- Ga2VMoO6 in C2/c, at 300 K: r²SCAN+U cubic forces at classical thermal displacements percent of harmonic 16, four phonon percent of heat carrying phonons scattering 7, tunnelling percent of conductivity 3
- CaO, at T = 300 K: r²SCAN cubic forces at classical thermal displacements percent of harmonic 14, four phonon percent of heat carrying phonons scattering 10, tunnelling percent of conductivity 1
- CuRu$_{2}$(P$_{2}$O$_{7}$)$_{2}$ in P-1, no. 2, at T = 300 K: r²SCAN cubic forces at classical thermal displacements percent of harmonic 14, four phonon percent of heat carrying phonons scattering 19, tunnelling percent of conductivity 8
- ZrGe in Pnma, no. 62, at T = 300 K: r²SCAN cubic forces at classical thermal displacements percent of harmonic 14, four phonon percent of heat carrying phonons scattering 6, tunnelling percent of conductivity 1
- Cs$_{3}$As$_{2}$Cl$_{9}$ in P-3m1, no. 164, at T = 300 K: r²SCAN+rVV10 cubic forces at classical thermal displacements percent of harmonic 24, four phonon percent of heat carrying phonons scattering 12, tunnelling percent of conductivity 32
- CuMg$_{2}$InS$_{4}$ in I-42m, no. 121, at T = 600 K: r²SCAN cubic forces at classical thermal displacements percent of harmonic 30, four phonon percent of heat carrying phonons scattering 27, tunnelling percent of conductivity 7
- hexagonal Ta$_{2}$N in P-31m, no. 162, at T = 300 K: r²SCAN cubic forces at classical thermal displacements percent of harmonic 12, four phonon percent of heat carrying phonons scattering 8, tunnelling percent of conductivity 0.00
- Li$_{2}$MoO$_{3}$(TeO$_{3}$) in P2$_{1}$/c, no. 14, at T = 300 K: r²SCAN cubic forces at classical thermal displacements percent of harmonic 15, four phonon percent of heat carrying phonons scattering 9, tunnelling percent of conductivity 22
- Rb$_{4}$LaCe$_{3}$S$_{8}$ in R-3m, no. 166, at T = 600 K: r²SCAN+rVV10 cubic forces at classical thermal displacements percent of harmonic 27, four phonon percent of heat carrying phonons scattering 15
- NaMnCrF$_{6}$ in P321, no. 150, at T = 300 K: r²SCAN+U cubic forces at classical thermal displacements percent of harmonic 20, four phonon percent of heat carrying phonons scattering 10, tunnelling percent of conductivity 23
- PbFCl-type PrOCl in P4/nmm, no. 129, at T = 300 K: r²SCAN cubic forces at classical thermal displacements percent of harmonic 14, four phonon percent of heat carrying phonons scattering 10, tunnelling percent of conductivity 2
- ZrCuSiAs-type LaZnAsO in P4/nmm, at 600 K: r²SCAN cubic forces at classical thermal displacements percent of harmonic 25, four phonon percent of heat carrying phonons scattering 13, tunnelling percent of conductivity 6
- CuAlP2Se6 in R3, at 300 K: r²SCAN+rVV10 cubic forces at classical thermal displacements percent of harmonic 17, four phonon percent of heat carrying phonons scattering 19, tunnelling percent of conductivity 5
- CdS in P63mc, at 300 K: r²SCAN+rVV10 cubic forces at classical thermal displacements percent of harmonic 24, four phonon percent of heat carrying phonons scattering 35, tunnelling percent of conductivity 1
- Gd$_{3}$NCl$_{6}$ in P-1, no. 2, at T = 300 K: r²SCAN cubic forces at classical thermal displacements percent of harmonic 17, four phonon percent of heat carrying phonons scattering 17, tunnelling percent of conductivity 39
- LiBaZr2F11 in I4/m, at 300 K: r²SCAN cubic forces at classical thermal displacements percent of harmonic 16, four phonon percent of heat carrying phonons scattering 7, tunnelling percent of conductivity 27
- Ni$_{2}$PdF$_{6}$ in P4$_{2}$/mnm, no. 136, at T = 300 K: r²SCAN+U cubic forces at classical thermal displacements percent of harmonic 21, four phonon percent of heat carrying phonons scattering 9, tunnelling percent of conductivity 5
- Ba2SiN2 in Cmce, at 300 K: r²SCAN cubic forces at classical thermal displacements percent of harmonic 22, four phonon percent of heat carrying phonons scattering 12, tunnelling percent of conductivity 14
- VSb$_{3}$Se$_{8}$ in R-3m, no. 166, at T = 300 K: r²SCAN+rVV10 cubic forces at classical thermal displacements percent of harmonic 18, four phonon percent of heat carrying phonons scattering 5, tunnelling percent of conductivity 2
- SrMn$_{4}$O$_{8}$ in C2/m, no. 12, at T = 300 K: r²SCAN+U cubic forces at classical thermal displacements percent of harmonic 14, four phonon percent of heat carrying phonons scattering 7, tunnelling percent of conductivity 3
- GdAlO3 in R-3c, at 600 K: r²SCAN cubic forces at classical thermal displacements percent of harmonic 17, four phonon percent of heat carrying phonons scattering 25, tunnelling percent of conductivity 23
- Sr$_{2}$ErRuO$_{6}$ in P2$_{1}$/c, no. 14, at T = 600 K: r²SCAN cubic forces at classical thermal displacements percent of harmonic 21, four phonon percent of heat carrying phonons scattering 17, tunnelling percent of conductivity 29
- hexagonal LiCdBO$_{3}$, at T = 300 K: r²SCAN cubic forces at classical thermal displacements percent of harmonic 16, four phonon percent of heat carrying phonons scattering 17, tunnelling percent of conductivity 5
- Ni2Mn3O8 in C2/m, at 600 K: r²SCAN+U cubic forces at classical thermal displacements percent of harmonic 20, four phonon percent of heat carrying phonons scattering 6, tunnelling percent of conductivity 4
- SrMgTe$_{2}$ in R-3m, no. 166, at T = 300 K: r²SCAN+rVV10 cubic forces at classical thermal displacements percent of harmonic 22, four phonon percent of heat carrying phonons scattering 10, tunnelling percent of conductivity 6
- MnIn$_{2}$Se$_{2}$S$_{2}$ in C2, no. 5, at T = 300 K: r²SCAN+rVV10 cubic forces at classical thermal displacements percent of harmonic 21, four phonon percent of heat carrying phonons scattering 12, tunnelling percent of conductivity 1
- Na$_{2}$ZnO$_{2}$ in P2$_{1}$/c, no. 14, at T = 300 K: r²SCAN cubic forces at classical thermal displacements percent of harmonic 25, four phonon percent of heat carrying phonons scattering 11, tunnelling percent of conductivity 20
- rhombohedral BS, at T = 300 K: r²SCAN+rVV10 cubic forces at classical thermal displacements percent of harmonic 11, four phonon percent of heat carrying phonons scattering 2, tunnelling percent of conductivity 0.00
- gamma′-Ni3Al in Pm-3m, at 300 K: r²SCAN cubic forces at classical thermal displacements percent of harmonic 15, four phonon percent of heat carrying phonons scattering 7, tunnelling percent of conductivity 1
- Cd$_{3}$BeO$_{4}$ in Pmn2$_{1}$, no. 31, at T = 600 K: r²SCAN cubic forces at classical thermal displacements percent of harmonic 30, four phonon percent of heat carrying phonons scattering 21, tunnelling percent of conductivity 16
- MgNb2S4 in Pnnm, at 600 K: r²SCAN cubic forces at classical thermal displacements percent of harmonic 19, four phonon percent of heat carrying phonons scattering 6, tunnelling percent of conductivity 3
- Nb$_{2}$Ru$_{3}$Ge$_{2}$ in R3m, no. 160, at T = 600 K: r²SCAN cubic forces at classical thermal displacements percent of harmonic 17, four phonon percent of heat carrying phonons scattering 10, tunnelling percent of conductivity 4